Simulation summary

AgCo<sub>4</sub> (#87), (001) plane strained biaxially by +1.5% by PBEsol+DMFT -> coefficient of the T-linear term in the electronic heat capacity 102.35 mJ/(mol K²)